Calculated properties

* CsCdP3O9 (space group Pnma): r²SCAN+U, scaled to measurement Mn²⁺ emission energy (r2SCAN+U) 2.25 eV